Simulation summary

## CaBe<sub>2</sub>N<sub>2</sub> (I4/mcm, no. 140)
r2SCAN meta-GGA results
cell volume V (Z = 4): 209.6 Å³
volume per atom: 10.48 Å³

## CeVO4 (I41/amd)
HSEsol results
conventional cell volume (Z = 4): 345.6 Å³
volume per atom: 14.40 Å³

## La<sub>2</sub>Ni<sub>2</sub>Sn (P4/mbm, no. 127)
r2SCAN meta-GGA results
unit cell volume (Z = 2): 224.3 Å³
volume per atom: 22.43 Å³

## cubic SrGeO<sub>3</sub>
r2SCAN+D3 results
unit-cell volume (Z = 1): 54.50 Å³

## ordered Hf<sub>0.25</sub>Ti<sub>0.25</sub>Zr<sub>0.5</sub>O<sub>2</sub> (I-42m, no. 121)
MACE-MPA-0 (machine-learned potential) results
cell volume: 273.4 Å³
number of atoms in the cell: 24

## CaCu<sub>3</sub> (R-3m, no. 166)
r2SCAN meta-GGA results
unit-cell volume (hexagonal axes): 569.2 Å³
number of atoms in the cell: 36

## LaNiAl4Ge2 (R-3m)
MACE-MPA-0 (machine-learned potential) results
unit-cell volume (hexagonal axes, Z = 3): 475.2 Å³
volume per atom: 19.80 Å³

## ordered YGa<sub>0.5</sub>Al<sub>0.5</sub> (Fm-3m, no. 225)
DFT (PBEsol) results
unit cell volume (16 atoms): 356.7 Å³